First-principles data

compound & space group & functional & result \\
\hline
K2CeUN4 & P2/m & r2SCAN meta-GGA & cerium electric field gradient (V$_{zz}$) 36.1 ×10²¹ V/m²; EFG asymmetry (Ce) 0.49; uranium electric field gradient (V$_{zz}$) 74.3 ×10²¹ V/m²; EFG asymmetry (U) 0.41 \\
Ra$_{2}$SrPuO$_{6}$ & P2$_{1}$/c & r²SCAN+U & radium electric field gradient (V$_{zz}$) -13.7 ×10²¹ V/m²; EFG asymmetry (Ra) 0.16; strontium electric field gradient (V$_{zz}$) 1.27 ×10²¹ V/m²; EFG asymmetry (Sr) 0.68; Sr NQCC (absolute value) 9.37 MHz; highest nuclear quadrupole resonance frequency of strontium 1.50 MHz \\
Na$_{2}$AgScI$_{6}$ & R3 & r²SCAN+rVV10 & silver electric field gradient (V$_{zz}$) 13.2 ×10²¹ V/m²; EFG asymmetry (Ag) 0.00; scandium electric field gradient (V$_{zz}$) 0.071 ×10²¹ V/m²; EFG asymmetry (Sc) 0.00; Sc NQCC (absolute value) 0.377 MHz; highest nuclear quadrupole resonance frequency of scandium 0.081 MHz \\
HfCu$_{3}$ & Pmmn & r2SCAN meta-GGA & hafnium electric field gradient (V$_{zz}$) 11.6 ×10²¹ V/m²; EFG asymmetry (Hf) 0.73; Hf NQCC (absolute value) 949 MHz; highest nuclear quadrupole resonance frequency of hafnium 192 MHz \\
TiRhGa & P6$_{3}$/mmc & r2SCAN meta-GGA & titanium electric field gradient (V$_{zz}$) 0.50 ×10²¹ V/m²; EFG asymmetry (Ti) 0.02; Ti NQCC (absolute value) 3.00 MHz; highest nuclear quadrupole resonance frequency of titanium 0.642 MHz; rhodium electric field gradient (V$_{zz}$) 8.55 ×10²¹ V/m²; EFG asymmetry (Rh) 0.00 \\
Zr$_{6}$Ga$_{3}$C$_{2}$N & C2/m & r2SCAN meta-GGA & carbon electric field gradient (V$_{zz}$) -0.09 ×10²¹ V/m²; EFG asymmetry (C) 0.17; nitrogen electric field gradient (V$_{zz}$) -0.15 ×10²¹ V/m²; EFG asymmetry (N) 0.14; N NQCC (absolute value) 0.074 MHz; highest nuclear quadrupole resonance frequency of nitrogen 0.058 MHz \\
Ba3Ag2Sn4 & C2/m & r2SCAN meta-GGA & silver electric field gradient (V$_{zz}$) 10.5 ×10²¹ V/m²; EFG asymmetry (Ag) 0.05 \\
C$_{15}$H$_{13}$Cl$_{4}$N$_{3}$Zn & Imm2 & r²SCAN+rVV10 & zinc electric field gradient (V$_{zz}$) -1.43 ×10²¹ V/m²; EFG asymmetry (Zn) 0.25; Zn NQCC (absolute value) 4.23 MHz; highest nuclear quadrupole resonance frequency of zinc 1.25 MHz \\
Fe6CoIr & Cmmm & r2SCAN meta-GGA & cobalt electric field gradient (V$_{zz}$) -0.83 ×10²¹ V/m²; EFG asymmetry (Co) 0.62; Co NQCC (absolute value) 8.46 MHz; highest nuclear quadrupole resonance frequency of cobalt 1.74 MHz \\
dicalcium ferrite & Ima2 & r²SCAN+U & calcium electric field gradient (V$_{zz}$) 2.11 ×10²¹ V/m²; EFG asymmetry (Ca) 0.95; Ca NQCC (absolute value) 2.08 MHz; highest nuclear quadrupole resonance frequency of calcium 0.403 MHz \\
CuSn & Pnma & r2SCAN meta-GGA & copper electric field gradient (V$_{zz}$) 2.54 ×10²¹ V/m²; EFG asymmetry (Cu) 0.62; Cu NQCC (absolute value) 13.5 MHz; highest nuclear quadrupole resonance frequency of copper 7.18 MHz; tin electric field gradient (V$_{zz}$) -8.82 ×10²¹ V/m²; EFG asymmetry (Sn) 0.12 \\
MgMn$_{2}$Pd$_{3}$ & P2/m & r2SCAN meta-GGA & magnesium electric field gradient (V$_{zz}$) -0.36 ×10²¹ V/m²; EFG asymmetry (Mg) 0.74; Mg NQCC (absolute value) 1.73 MHz; highest nuclear quadrupole resonance frequency of magnesium 0.477 MHz; manganese electric field gradient (V$_{zz}$) -1.47 ×10²¹ V/m²; EFG asymmetry (Mn) 0.06 \\
Ta$_{3}$Sb & Pm$\bar{3}$n & r2SCAN meta-GGA & tantalum electric field gradient (V$_{zz}$) -10.5 ×10²¹ V/m²; EFG asymmetry (Ta) 0.00; Ta NQCC (absolute value) 802 MHz; highest nuclear quadrupole resonance frequency of tantalum 172 MHz; antimony electric field gradient (V$_{zz}$) 0.00 ×10²¹ V/m² \\
MgNiRuGa & Pmmm & r2SCAN meta-GGA & magnesium electric field gradient (V$_{zz}$) 1.37 ×10²¹ V/m²; EFG asymmetry (Mg) 0.07; Mg NQCC (absolute value) 6.58 MHz; highest nuclear quadrupole resonance frequency of magnesium 1.97 MHz; nickel electric field gradient (V$_{zz}$) 1.43 ×10²¹ V/m²; EFG asymmetry (Ni) 0.85 \\
MnIrS$_{3}$ & R$\bar{3}$ & r2SCAN meta-GGA & manganese electric field gradient (V$_{zz}$) 0.69 ×10²¹ V/m²; EFG asymmetry (Mn) 0.00; Mn NQCC (absolute value) 5.49 MHz; highest nuclear quadrupole resonance frequency of manganese 1.65 MHz; sulfur electric field gradient (V$_{zz}$) -7.24 ×10²¹ V/m²; EFG asymmetry (S) 0.29 \\
MoPt2GeSi2 & Pmc21 & r2SCAN meta-GGA & molybdenum electric field gradient (V$_{zz}$) -3.24 ×10²¹ V/m²; EFG asymmetry (Mo) 0.48; Mo NQCC (absolute value) 1.73 MHz; highest nuclear quadrupole resonance frequency of molybdenum 0.497 MHz; germanium electric field gradient (V$_{zz}$) -7.70 ×10²¹ V/m²; EFG asymmetry (Ge) 0.52 \\
Sc$_{3}$AuGa$_{2}$ & P4/mmm & r2SCAN meta-GGA & gallium electric field gradient (V$_{zz}$) 0.52 ×10²¹ V/m²; EFG asymmetry (Ga) 0.00; Ga NQCC (absolute value) 2.14 MHz; highest nuclear quadrupole resonance frequency of gallium 1.07 MHz \\
Pd$_{5}$AgAu$_{2}$ & Pbam & r2SCAN meta-GGA & silver electric field gradient (V$_{zz}$) -0.62 ×10²¹ V/m² \\
Tl$_{8}$TeI$_{3}$Cl$_{3}$ & R$\bar{3}$m & r²SCAN+rVV10 & tellurium electric field gradient (V$_{zz}$) -2.53 ×10²¹ V/m²; EFG asymmetry (Te) 0.00; iodine electric field gradient (V$_{zz}$) 7.62 ×10²¹ V/m²; EFG asymmetry (I) 0.35; I NQCC (absolute value) 127 MHz; highest nuclear quadrupole resonance frequency of iodine 37.1 MHz \\
silver hexafluoroantimonate & Ia$\bar{3}$ & r2SCAN meta-GGA & fluorine electric field gradient (V$_{zz}$) 16.4 ×10²¹ V/m²; EFG asymmetry (F) 0.08 \\
Ba$_{4}$AgInSe$_{6}$ & P2$_{1}$/c & r²SCAN+rVV10 & silver electric field gradient (V$_{zz}$) -4.55 ×10²¹ V/m²; EFG asymmetry (Ag) 0.28; indium electric field gradient (V$_{zz}$) 1.26 ×10²¹ V/m²; EFG asymmetry (In) 0.96; In NQCC (absolute value) 23.4 MHz; highest nuclear quadrupole resonance frequency of indium 3.60 MHz \\
AgTa$_{2}$O$_{6}$ & P4/mmm & r2SCAN meta-GGA & silver electric field gradient (V$_{zz}$) -2.08 ×10²¹ V/m²; EFG asymmetry (Ag) 0.00; tantalum electric field gradient (V$_{zz}$) 7.79 ×10²¹ V/m²; EFG asymmetry (Ta) 0.00; Ta NQCC (absolute value) 597 MHz; highest nuclear quadrupole resonance frequency of tantalum 128 MHz \\
Zr$_{5}$CoSb$_{3}$ & P6$_{3}$/mcm & r2SCAN meta-GGA & cobalt electric field gradient (V$_{zz}$) 0.50 ×10²¹ V/m²; EFG asymmetry (Co) 0.00; Co NQCC (absolute value) 5.04 MHz; highest nuclear quadrupole resonance frequency of cobalt 1.08 MHz; antimony electric field gradient (V$_{zz}$) -6.62 ×10²¹ V/m²; EFG asymmetry (Sb) 0.78 \\
FeSb2O3Br2 & P-1 & r²SCAN+U+rVV10 & iron electric field gradient (V$_{zz}$) 16.3 ×10²¹ V/m²; EFG asymmetry (Fe) 0.32 \\
Cs2HgIn2Br6 & P-1 & r²SCAN+rVV10 & cesium electric field gradient (V$_{zz}$) 3.44 ×10²¹ V/m²; EFG asymmetry (Cs) 0.23; Cs NQCC (absolute value) 0.285 MHz; highest nuclear quadrupole resonance frequency of cesium 0.061 MHz; indium electric field gradient (V$_{zz}$) -16.4 ×10²¹ V/m²; EFG asymmetry (In) 0.10 \\
NbMnSi & P4/nmm & r2SCAN meta-GGA & niobium electric field gradient (V$_{zz}$) -6.05 ×10²¹ V/m²; EFG asymmetry (Nb) 0.00; Nb NQCC (absolute value) 46.8 MHz; highest nuclear quadrupole resonance frequency of niobium 7.80 MHz; manganese electric field gradient (V$_{zz}$) 2.73 ×10²¹ V/m²; EFG asymmetry (Mn) 0.00 \\
La$_{4}$Sn$_{2}$N & P2$_{1}$/m & r2SCAN meta-GGA & nitrogen electric field gradient (V$_{zz}$) -0.38 ×10²¹ V/m²; EFG asymmetry (N) 0.04; N NQCC (absolute value) 0.188 MHz; highest nuclear quadrupole resonance frequency of nitrogen 0.143 MHz \\
YNi$_{5}$Sn$_{2}$ & Immm & r2SCAN meta-GGA & yttrium electric field gradient (V$_{zz}$) 8.76 ×10²¹ V/m²; EFG asymmetry (Y) 0.25; tin electric field gradient (V$_{zz}$) -11.2 ×10²¹ V/m²; EFG asymmetry (Sn) 0.59 \\
TiTaMnFe & P4mm & r2SCAN meta-GGA & titanium electric field gradient (V$_{zz}$) -0.33 ×10²¹ V/m²; EFG asymmetry (Ti) 0.00; Ti NQCC (absolute value) 1.99 MHz; highest nuclear quadrupole resonance frequency of titanium 0.427 MHz; tantalum electric field gradient (V$_{zz}$) 2.93 ×10²¹ V/m²; EFG asymmetry (Ta) 0.00 \\
Sr$_{2}$Ag$_{3}$RuO$_{6}$ & C2/m & r2SCAN meta-GGA & strontium electric field gradient (V$_{zz}$) 8.27 ×10²¹ V/m²; EFG asymmetry (Sr) 0.07; Sr NQCC (absolute value) 61.0 MHz; highest nuclear quadrupole resonance frequency of strontium 10.2 MHz; ruthenium electric field gradient (V$_{zz}$) 3.68 ×10²¹ V/m²; EFG asymmetry (Ru) 0.00 \\
clathrate-II CsNa$_{2}$Ge$_{17}$ & - & r2SCAN meta-GGA & cesium electric field gradient (V$_{zz}$) 0.00 ×10²¹ V/m²; sodium electric field gradient (V$_{zz}$) -0.02 ×10²¹ V/m² \\
sodium zinc orthosilicate & Pc & r2SCAN meta-GGA & zinc electric field gradient (V$_{zz}$) 0.87 ×10²¹ V/m²; EFG asymmetry (Zn) 0.25; Zn NQCC (absolute value) 2.56 MHz; highest nuclear quadrupole resonance frequency of zinc 0.759 MHz; silicon electric field gradient (V$_{zz}$) -0.25 ×10²¹ V/m²; EFG asymmetry (Si) 0.72 \\